tetragonal CaMg₂Si₂ (calcium magnesium silicide) (I4/mmm) / DFT (r2SCAN) / PDOS(E_F) of calcium 3d orbitals per eV per atom of Ca 0.27 / PDOS(E_F) of silicon 3p orbitals per eV per atom of Si 0.32
orthorhombic Ti₃O₃N₂ (Cmcm), electrons as charge carriers / r²SCAN with spin–orbit coupling / maximum PF/τ at 300 K 11 ×10¹⁰ W/(m K² s) / maximum PF/τ at 600 K 28 ×10¹⁰ W/(m K² s) / maximum PF/τ at 900 K 41 ×10¹⁰ W/(m K² s)
hexagonal ZnSi₂ (zinc silicide) (P6₃/mmc), (112̄4) slab / r²SCAN+D4 / specific surface energy 0.8 J/m^2
monoclinic C₉H₃N₃ (P2₁) / r²SCAN+rVV10 shifted to the HSE06 gap / long-wavelength limit of the optical refractive index n_∞ 1.79 / electronic dielectric constant 3.21 / refractive index n (λ = 589 nm) 1.85 / long-wavelength birefringence 0.455 / birefringence at 589 nm 0.515 / constringence 17